Calculations on CdPdNpO6 [P-31c] with r²SCAN yield a cell volume V of 236.7 Å³ and a number of formula units Z of 2.
With r²SCAN, we obtain for triclinic CsSnPO₄ [P-1, no. 2] a cell volume V of 294.3 Å³ and a number of atoms in the cell of 14.
With GGA-PBEsol, we obtain for monoclinic InGa₂AlS₆ [Cm, no. 8] a cell volume V of 395.1 Å³, a number of atoms in the cell of 20 and a volume per atom of 19.75 Å³.
With r²SCAN, we obtain for Ni12GaSi3 [P4/mmm] a cell volume V (16 atoms) of 169.1 Å³.